{"compound": "MnPt6Au", "space_group": "P4/mmm", "method": "DFT (r2SCAN)", "magnetic moment per atom [μB per atom]": 0.00}
{"compound": "Ag₂HfO₃", "space_group": "C2/m", "method": "r²SCANh", "magnetic moment per atom [μB per atom]": 0.00}
{"compound": "CrSbF6", "space_group": "R-3", "system": "+1.5% shear strain between [1-100] and [0001]", "method": "DFT (r2SCAN)", "remark": "doubtful: it relaxed to a cell whose proportions differ from the given one's by over 8%", "magnetic moment per atom [μB per atom]": 0.38}
{"compound": "2H-YCuO₂", "space_group": "P6₃/mmc", "method": "r²SCAN+U+rVV10", "magnetic moment per atom [μB per atom]": 0.00}
{"compound": "AgSnTe₃", "space_group": "R3m", "method": "r²SCAN+rVV10", "magnetic moment per atom [μB per atom]": 0.00}
{"compound": "MAX-phase V₂GeC", "method": "DFT (r2SCAN)", "magnetic moment per atom [μB per atom]": 0.00}
{"compound": "Mn2Hf2CSi2", "space_group": "I4/mmm", "system": "spins ferromagnetic", "method": "DFT-PBEsol", "magnetic moment per atom [μB per atom]": 0.24}
{"compound": "Hf₂TiN₃", "space_group": "I4/mmm", "method": "DFT (r2SCAN)", "magnetic moment per atom [μB per atom]": 0.00}
{"compound": "Cs₂LiWAsSe₃", "space_group": "Cc", "method": "DFT (r2SCAN)", "magnetic moment per atom [μB per atom]": 0.00}
{"compound": "TiVSb", "space_group": "I4/mmm", "method": "DFT (r2SCAN)", "magnetic moment per atom [μB per atom]": 0.00}
{"compound": "TiRuS3", "space_group": "R-3", "method": "r²SCAN+rVV10", "magnetic moment per atom [μB per atom]": 0.00}
{"compound": "Ni₂PdSe₄", "space_group": "P1̄", "method": "DFT (r2SCAN)", "magnetic moment per atom [μB per atom]": 0.00}